{"formula": "LiF", "sg": "P6_3/mmc, hexagonal", "xc": "HSE", "unit cell volume [Å³]": 37.71, "number of atoms in the cell": 4}
{"formula": "ZrPt3", "sg": "P6_3/mmc, hexagonal", "xc": "PET-OMat-S (machine-learned potential)", "unit cell volume [Å³]": 132.5, "number of atoms in the cell": 8}